Simulation summary

formula & symmetry & case & method & surface electron affinity (EA) [eV] \\
\hline
orthorhombic ZnCd2SeTe2(100) slab & Cmc21, orthorhombic & 6.6 Å thick film & r²SCAN+D3(BJ)-ATM & 3.63 \\
inverse trirutile WCr2O6(110) slab & P42/mnm, tetragonal & terminated by 3 O over Cr4W2O6, from the bulk band edges & r²SCAN+U & 5.41 \\